{"compound": "monoclinic Cu2HgIn2S5", "space_group": "Cm", "system": "electron carriers", "method": "HSE06 + SOC", "Seebeck coefficient at 900 K (doping 1e+18 per cm³) [μV/K]": -361, "Seebeck coefficient at 900 K (doping 1e+19 per cm³) [μV/K]": -200, "Seebeck coefficient at 900 K (doping 1e+20 per cm³) [μV/K]": -74}
{"compound": "rhombohedral barium bismuthate", "system": "electron carriers", "method": "r2SCAN + SOC", "remark": "The undoped crystal's own electrons and holes change the coefficient by 10 μV/K or more up to 10¹⁸ per cm³ at 300 K, up to 10¹⁹ at 600 K and up to 10²⁰ at 900 K, and the second set's often at heavier doping and lower temperature too. Those values hang on the gap, and on giving electrons and holes the same relaxation time. r2SCAN usually makes a gap too narrow. HSE06 gives these bands a gap of 0.67 eV", "Seebeck coefficient at 900 K (doping 1e+18 per cm³) [μV/K]": -68, "Seebeck coefficient at 900 K (doping 1e+19 per cm³) [μV/K]": -98, "Seebeck coefficient at 900 K (doping 1e+20 per cm³) [μV/K]": -170, "Seebeck coefficient at 900 K (doping 1e+21 per cm³) [μV/K]": -68}